Simulation summary

crystal; space group; functional; result
MgZn3Se4; I-42m; HSE06; "volume of the unit cell 383.0 Å³; number of formula units Z 2; volume per atom 23.94 Å³"
PbHgSe; Cmme; LDA; volume of the unit cell (Z = 4) 313.3 Å³